| compound | space group | theory | result |
|---|---|---|---|
| Hf₂InRu | P4/mmm | r²SCAN | nearest neighbours (Hf–Ru) 2.77 Å; nearest neighbours (In–In) 3.14 Å |
| Mg8Ag2In | Imm2 | r²SCAN | nearest neighbours (Mg–Ag) 2.77 Å; nearest neighbours (Mg–In) 2.92 Å |
| Cl₄S₂Tl | P1 | r2SCAN+rVV10 | nearest neighbours (S–S) 1.92 Å; nearest neighbours (S–Cl) 2.06 Å; nearest neighbours (Tl–Cl) 2.45 Å |
| CCrFeGa | P3̄m1 | r²SCAN | nearest neighbours (Fe–C) 1.95 Å; nearest neighbours (Cr–C) 1.99 Å; nearest neighbours (Fe–Ga) 2.61 Å |
| GeKSb | R3m | r2SCAN+rVV10 | nearest neighbours (Ge–Sb) 2.72 Å; nearest neighbours (K–Ge) 3.41 Å |
| C₆H₁₁O₅N | P1 | r2SCAN+rVV10 | nearest neighbours (H–O) 0.98 Å; nearest neighbours (H–N) 1.04 Å; nearest neighbours (C–H) 1.09 Å; nearest neighbours (C–O) 1.25 Å |
| AtInS | P2₁/c | r2SCAN+rVV10 | nearest neighbours (In–S) 2.49 Å; nearest neighbours (In–At) 2.78 Å |
| Eu₂O₄V | C2/m | r2SCAN+U | nearest neighbours (V–O) 1.88 Å; nearest neighbours (Eu–O) 2.34 Å |
| Ba6PdPtIn | P312 | r²SCAN | nearest neighbours (Ba–Pt) 3.15 Å; nearest neighbours (Ba–Pd) 3.18 Å; nearest neighbours (Ba–In) 3.56 Å |
| RbKMg2Sb2 | P4mm | r2SCAN+rVV10 | nearest neighbours (Mg–Sb) 2.91 Å; nearest neighbours (K–Sb) 3.64 Å; nearest neighbours (Rb–Sb) 3.68 Å |
| Zr2TiAl3 | P63/mmc | r²SCAN | nearest neighbours (Al–Al) 2.63 Å; nearest neighbours (Ti–Al) 2.71 Å; nearest neighbours (Zr–Al) 3.05 Å |
| K3InNp2O9 | P-3m1 | r2SCAN+U | nearest neighbours (Np–O) 2.01 Å; nearest neighbours (In–O) 2.17 Å; nearest neighbours (K–O) 2.94 Å |
| Rb4AuO | Cmcm | r2SCAN+rVV10 | nearest neighbours (Rb–O) 2.60 Å; nearest neighbours (Rb–Au) 3.58 Å |
| CdCl₆ErTl | P3̄1c | r2SCAN+rVV10 | nearest neighbours (Er–Cl) 2.61 Å; nearest neighbours (Cd–Cl) 2.63 Å; nearest neighbours (Tl–Cl) 3.16 Å |
| B₃NiTa₂ | Fmmm | r²SCAN | nearest neighbours (B–B) 1.78 Å; nearest neighbours (Ni–B) 1.97 Å; nearest neighbours (Ta–B) 2.40 Å; nearest neighbours (Ta–Ni) 2.51 Å |
| tribarium diantimonide (Ba₃Sb₂) | R3̄c | r2SCAN+rVV10 | nearest neighbours (Ba–Sb) 3.43 Å |
| beta-vanadium oxyphosphate | - | r²SCAN | nearest neighbours (P–O) 1.53 Å; nearest neighbours (V–O) 1.57 Å |
| BaBiO₆Os | P312 | r²SCAN | nearest neighbours (Os–O) 1.90 Å; nearest neighbours (Bi–O) 2.26 Å; nearest neighbours (Ba–O) 2.70 Å |
| Ba₂MnO₆Sb | I4/mmm | r2SCAN+U | nearest neighbours (Mn–O) 1.95 Å; nearest neighbours (Sb–O) 1.95 Å; nearest neighbours (Ba–O) 2.82 Å |
| AsCs₂LiO₄ | Cmc2₁ | r²SCAN | nearest neighbours (As–O) 1.69 Å; nearest neighbours (Li–O) 1.92 Å; nearest neighbours (Cs–O) 3.05 Å |
| AuCu₂F₈ | P1̄ | r2SCAN+rVV10 | nearest neighbours (Cu–F) 1.87 Å; nearest neighbours (Au–F) 1.95 Å |
| In₂RaTe₄ | I422 | r2SCAN+rVV10 | nearest neighbours (In–Te) 2.82 Å; nearest neighbours (Ra–Te) 3.68 Å |
| AlLa₄Pd₃ | Pmm2 | r²SCAN | nearest neighbours (Pd–Al) 2.79 Å; nearest neighbours (Pd–Pd) 2.99 Å; nearest neighbours (La–Pd) 3.08 Å |
| AlCScY₂ | P4/mmm | r²SCAN | nearest neighbours (Sc–C) 2.27 Å; nearest neighbours (Y–C) 2.44 Å; nearest neighbours (Y–Al) 3.33 Å |
| Cl₆RbTiTl₂ | P1̄ | r2SCAN+U+rVV10 | nearest neighbours (Ti–Cl) 2.41 Å; nearest neighbours (Tl–Cl) 3.12 Å; nearest neighbours (Rb–Cl) 3.15 Å |
| AlNNb₃ | Cmcm | r²SCAN | nearest neighbours (Nb–N) 2.16 Å; nearest neighbours (Nb–Al) 2.70 Å |
| ordered Sr₀.₂Ca₀.₈Ag | P4/mmm | r²SCAN | nearest neighbours (Ca–Ag) 3.16 Å; nearest neighbours (Sr–Ag) 3.37 Å |
| Rh4CuZn5 | P4/mmm | r²SCAN | nearest neighbours (Cu–Zn) 2.55 Å; nearest neighbours (Rh–Zn) 2.55 Å |
| Pu₂Rb₂Se₆Zr | C2/m | r2SCAN+rVV10 | nearest neighbours (Zr–Se) 2.72 Å; nearest neighbours (Pu–Se) 2.91 Å; nearest neighbours (Rb–Se) 3.40 Å |
| HfNi₄P₄Zr₂ | Pm | r²SCAN | nearest neighbours (Ni–P) 2.27 Å; nearest neighbours (Hf–P) 2.52 Å; nearest neighbours (Zr–P) 2.66 Å |
| ZnFeIrO6 | P-31c | r²SCAN | nearest neighbours (Fe–O) 1.85 Å; nearest neighbours (Ir–O) 1.94 Å; nearest neighbours (Zn–O) 2.10 Å |
| Fe₂Ni₃Pt | C2/m | r²SCAN | nearest neighbours (Fe–Ni) 2.43 Å; nearest neighbours (Fe–Pt) 2.55 Å |